* cubic Zn$_4$TeO$_3$ (space group P$\bar{4}$3m, no. 215): DFT-r2SCAN (remark: doubtful: it includes the strain energy of another functional's geometry) excess enthalpy over a mechanical mixture of F$\bar{4}$3m ZnTe and F$\bar{4}$3m ZnO 281.5 meV/atom